DFT results

r2SCAN run on BaLa2Mn3N6 in #5 finished: bulk modulus = 123 GPa